AuCdIn (F4̄3m, #216)
functional: r2SCAN
formation energy: -0.27 eV per atom

Ti₃GeO₈ (C222, #21)
functional: r2SCAN
formation energy: -2.92 eV per atom

Cs₂RbK₂LiBi₂ (R3m, #160)
functional: PBEsol
formation energy: -0.41 eV per atom

CsNiS₂ (Immm, #71)
functional: PBEsol
formation energy: -0.66 eV per atom

SnSi5CGe5 (P3m1)
functional: rSCAN
remark: doubtful: it includes the strain energy of another functional's geometry
formation energy: 0.27 eV per atom

Hf₃Be₂C₄ (R3̄m, #166)
functional: r2SCAN
formation energy: -0.79 eV per atom

LaNiPdAl (P63mc)
functional: r2SCAN
formation energy: -0.68 eV per atom

Li2MgB4 (R-3m)
functional: r2SCAN
formation energy: -0.17 eV per atom

MgTaRuIr (F4̄3m, #216)
functional: r²SCAN+D3(BJ)-ATM+SOC
remark: doubtful: it includes the strain energy of another functional's geometry
formation energy: -0.64 eV per atom

Ca₂CuIn (P4/mmm, #123)
functional: LAK
remark: doubtful: it includes the strain energy of another functional's geometry
formation energy: -0.25 eV per atom

NbZnSi (Cmcm, #63)
functional: r2SCAN
formation energy: -0.28 eV per atom

Nb₆FeIr (Pm3̄, #200)
functional: r2SCAN
formation energy: -0.24 eV per atom

RbDy₂CuSe₄ (Cmcm, #63)
functional: r²SCAN+rVV10
formation energy: -1.77 eV per atom

YNi₃P₂ (C2/m, #12)
functional: r2SCAN
formation energy: -0.94 eV per atom

Ga₅N₂PAs₂ (R3m, #160)
functional: LDA
remark: doubtful: it includes the strain energy of another functional's geometry
formation energy: -0.22 eV per atom

Cu₃AuZn₂ (C2/c, #15)
functional: r2SCAN
formation energy: -0.04 eV per atom